Calculated properties

MgSc2Ir (P4/mmm), -0.5% biaxial strain in the (110) plane by hybrid DFT (HSE06) => N(E) within ~0.2 eV of E_F 0.335 states/eV per atom, ⟨v_F⟩ 6.732 10⁵ m/s
NbNi2 (Fd-3m) by DFT (r2SCAN) => N(E) within ~0.2 eV of E_F 1.661 states/eV per atom, Voigt–Reuss–Hill shear modulus 93.34 GPa, Young's modulus (Voigt–Reuss–Hill average) 246.2 GPa, c11 323.6 GPa, c12 178.4 GPa, c44 110.4 GPa
CN3Ti4 (Cmmm), +0.8% uniaxial deformation along [010] by DFT (PBEsol) => N(E) within ~0.2 eV of E_F 0.363 states/eV per atom, strain energy E_s 0.930 meV atom⁻¹, tension-positive uniaxial stress 4.298 GPa
Sb2RuFeO6 (P4/mmm) by MS2 (remark: doubtful: the run may have ended in a false, metastable or unconverged electronic or spin state) => N(E) within ~0.2 eV of E_F 0.550 states/eV per atom, spin polarization near E_F -81.91 %, largest on-site spin moment 1.121 μ_B
As2CaNi2 (P4/nmm), under biaxial strain of -4.5% in the (001) plane, other dimensions fixed by DFT (r2SCAN) (remark: doubtful: the k-mesh, or the interpolation on it, may be too coarse) => N(E) within ~0.2 eV of E_F 0.521 states/eV per atom
C4TaTi2V3 (P-3m1) by hybrid DFT (HSE06) => N(E) within ~0.2 eV of E_F 0.316 states/eV per atom, spin polarization near E_F 17.86 %, largest on-site spin moment 1.039 μ_B
Mo2AlRh (Pmm2) by hybrid DFT (HSE06) => N(E) within ~0.2 eV of E_F 0.432 states/eV per atom, ⟨v_F⟩ 4.589 10⁵ m/s
CoPdSi2 (P21) by LAK => N(E) within ~0.2 eV of E_F 0.408 states/eV per atom
Ba3GeAlSn2 (Imm2), -4.5% uniaxial strain along [100] by hybrid DFT (HSE06) => N(E) within ~0.2 eV of E_F 0.472 states/eV per atom, strain energy E_s 14.61 meV atom⁻¹, tension-positive uniaxial stress -3.114 GPa
delta-Pd2Al3 (P-3m1), (11-20) surface, 8.4 Å film by optPBE-vdW (remark: doubtful: the k-mesh, or the interpolation on it, may be too coarse) => N(E) within ~0.2 eV of E_F 0.406 states/eV per atom
BHf4O3 (Pm-3m), lattice parameters set to Hf4BN3 values by DFT (r2SCAN) => N(E) within ~0.2 eV of E_F 0.417 states/eV per atom
CuSb3Ta2 (P-4m2) by AM05 => N(E) within ~0.2 eV of E_F 0.559 states/eV per atom
CaH4Ti (R-3m), lattice parameters set to SrTiH4 values by hybrid DFT (HSE06) => N(E) within ~0.2 eV of E_F 0.185 states/eV per atom, Voigt–Reuss–Hill shear modulus 47.27 GPa, Young's modulus (Voigt–Reuss–Hill average) 108.2 GPa, c11 108.1 GPa, c12 23.80 GPa, c13 16.98 GPa
GaTi2(001) slab (Cmcm), slab thickness = 9.1 Å by DFT (PBEsol) => N(E) within ~0.2 eV of E_F 1.416 states/eV per atom
Ca2Co3Zn (R-3m) by WC => N(E) within ~0.2 eV of E_F 0.725 states/eV per atom, spin polarization near E_F -42.03 %, largest on-site spin moment 1.347 μ_B
AsCu (P-3m1) by rev-vdW-DF2 => N(E) within ~0.2 eV of E_F 0.379 states/eV per atom, ⟨v_F⟩ 7.486 10⁵ m/s
Ge3SiTiV (C2) by hybrid DFT (HSE06) => N(E) within ~0.2 eV of E_F 0.275 states/eV per atom
AgPY (P-6m2) by DFT (PBEsol) => N(E) within ~0.2 eV of E_F 0.530 states/eV per atom, ⟨v_F⟩ 4.417 10⁵ m/s, Voigt–Reuss–Hill shear modulus 46.54 GPa, Young's modulus (Voigt–Reuss–Hill average) 121.4 GPa, c11 186.3 GPa, c12 120.8 GPa
MoNb2S6 (R-3) by r2SCAN-L => N(E) within ~0.2 eV of E_F 0.598 states/eV per atom
AlCuO6Sn2 (R3), at 16 GPa by DFT (PBEsol) => N(E) within ~0.2 eV of E_F 0.625 states/eV per atom
Fe4GaZn(010) slab (C2/m), slab thickness = 8.1 Å by hybrid DFT (HSE06) => N(E) within ~0.2 eV of E_F 0.262 states/eV per atom, spin polarization near E_F -4.99 %, largest on-site spin moment 3.114 μ_B
F2OSb2Sr2Ti2 (I4/mmm) by BLYP => N(E) within ~0.2 eV of E_F 0.431 states/eV per atom
CoHf4P (I422) by HISS => N(E) within ~0.2 eV of E_F 0.402 states/eV per atom
FeSi2Ti2 (P4/mbm) by BEEF-vdW => N(E) within ~0.2 eV of E_F 0.610 states/eV per atom, spin polarization near E_F -0.08 %, largest on-site spin moment 1.623 μ_B
Sc8Te (P-62m), (10-10) surface, 21.7 Å film by hybrid DFT (HSE06) => N(E) within ~0.2 eV of E_F 0.749 states/eV per atom
Al3Cu2Mg (P4/mmm) by DFT-LDA => N(E) within ~0.2 eV of E_F 0.295 states/eV per atom
AuPd3Y2 (P4mm) by DFT-LDA (remark: doubtful) => N(E) within ~0.2 eV of E_F 0.426 states/eV per atom
iron monoboride (P-6m2), +0.75% uniaxial deformation along [1-100] by mBEEF => N(E) within ~0.2 eV of E_F 0.400 states/eV per atom, ⟨v_F⟩ 3.938 10⁵ m/s, strain energy E_s 0.530 meV atom⁻¹, tension-positive uniaxial stress 3.008 GPa
AuBr6Se2 (P-1), at 3 GPa by rev-vdW-DF2 => N(E) within ~0.2 eV of E_F 0.318 states/eV per atom
ordered CdSe0.5Te0.5 (P4/nmm), -1.5% uniaxial deformation along [100] by DFT-LDA => N(E) within ~0.2 eV of E_F 0.386 states/eV per atom
EuRh2 (Fd-3m), biaxially strained by -1.2% in the (001) plane by DFT (r2SCAN) => N(E) within ~0.2 eV of E_F 2.194 states/eV per atom, spin polarization near E_F 77.42 %, largest on-site spin moment 6.423 μ_B, strain energy E_s 2.878 meV atom⁻¹, average in-plane stress (tensile positive) -2.160 GPa
L10 IrV (P4/mmm), biaxially strained by +0.5% in the (100) plane by DFT (PBEsol) => N(E) within ~0.2 eV of E_F 1.088 states/eV per atom, ⟨v_F⟩ 4.503 10⁵ m/s, strain energy E_s 1.280 meV atom⁻¹, average in-plane stress (tensile positive) 2.958 GPa